GGA-PBE gives LiAg3Te2 in P21, #4 a net magnetic moment of 0.00 μB per formula unit. r2SCAN+rVV10 predicts that In2SiTe6 in Cm, #8 has a net magnetic moment of 0.00 μB per formula unit. r²SCAN predicts that MgCoSi in P4/nmm, #129 has a net magnetic moment of 0.00 μB per formula unit. r2SCAN+rVV10 predicts that CdIn5O8 in F-43m has a net magnetic moment of 0.00 μB per formula unit. r2SCANh gives NaAgGa2O4 in I-4 a net magnetic moment of 0.00 μB per formula unit. PBEsol+SOC gives CrVTiN3 in P3m1, #156 (remark: not the ground state) a net magnetic moment of 2.19 μB per formula unit. r2SCAN+U gives Ga3CrO6 in I-4m2, #119 a net magnetic moment of 0.00 μB per formula unit. r2SCAN+U gives CuMgGeVO6 in P-1 a net magnetic moment of 0.00 μB per formula unit.